DFT results

Calculations on NdIr4B4 (space group P4_2/n, #86) with r2SCAN yield a 5d-projected local density of states at the Fermi level per eV per neodymium atom of 0.29, a 5d-projected local density of states at the Fermi level per eV per iridium atom of 0.36 and a 2p-projected local density of states at the Fermi level per eV per boron atom of 0.095.